DFT results

- Br2Mg2Te (R-3m): vdW-DF-cx unit cell volume (hexagonal axes, 15 atoms) 406.4 Å³
- BaAg2In10 (Fmmm): r2SCAN conventional cell volume 1360 Å³, number of atoms in the cell 52, volume per atom 26.15 Å³
- Cr4MgS8 (R-3m): r2SCAN volume of the conventional unit cell (hexagonal axes, Z = 3) 713.3 Å³, volume per atom 18.29 Å³
- CaAl2Sb2 (R-3m): PET-OMAD-S (machine-learned potential) volume of the unit cell (hexagonal axes, 15 atoms) 417.5 Å³, volume per atom 27.83 Å³
- CoNbRuTi (F-43m): MS-PBEl (remark: not the ground state) unit cell volume 234.6 Å³, number of formula units Z 4
- WRhPt3Ni (Cmcm): PET-OMat-S (machine-learned potential) unit-cell volume 351.9 Å³, number of formula units Z 4
- Na4Al3BS8 (C2): r2SCAN+rVV10 conventional cell volume (32 atoms) 656.6 Å³
- Ba2CuZn (R3m): LDA volume of the conventional unit cell (hexagonal axes, Z = 3) 402.7 Å³
- INaO6Pb2 (Fm-3m): HSE06 volume of the unit cell 546.0 Å³, number of formula units Z 4
- Sr2Cu4AuGe3 (P-4m2): r2SCAN cell volume 187.3 Å³, number of formula units Z 1
- Ni (Fm-3m): PBEsol cell volume 41.54 Å³, number of atoms in the cell 4
- AlGa4NP4 (R3m): r2SCAN unit cell volume (hexagonal axes, Z = 3) 546.5 Å³, volume per atom 18.22 Å³
- Ta2W3 (C2/m): EAM (force field) unit-cell volume 166.0 Å³, number of atoms in the cell 10
- CaMg5MnO8 (Immm): HSE06 cell volume V (30 atoms) 312.9 Å³
- AuPd5Y2 (I4/mmm): r2SCAN volume of the unit cell (Z = 2) 279.0 Å³
- W4AlGeC2 (P-6m2): mBEEF conventional cell volume (8 atoms) 103.9 Å³
- AsBaNa6 (R-3m): WC unit cell volume (hexagonal axes, Z = 3) 802.1 Å³
- RhTa (Pmma): r2SCAN unit cell volume 62.88 Å³, number of atoms in the cell 4, volume per atom 15.72 Å³
- CaO3Ti (R-3): r2SCAN+U conventional cell volume (hexagonal axes, 30 atoms) 363.9 Å³
- PbCl2-type CdF2: PBEsol unit-cell volume (12 atoms) 144.8 Å³
- CoCu3 (Pmm2): EAM (force field) unit cell volume 47.02 Å³, number of atoms in the cell 4
- Ga2PdPtV2 (P-6m2): SevenNet-l3i5 (machine-learned potential) (remark: not the ground state) volume of the conventional unit cell 87.80 Å³, number of formula units Z 1
- AlMoTiW (F-43m): revTPSS cell volume V 246.5 Å³, number of atoms in the cell 16
- GeO4Sn (Pmmm): r2SCAN unit-cell volume (12 atoms) 129.6 Å³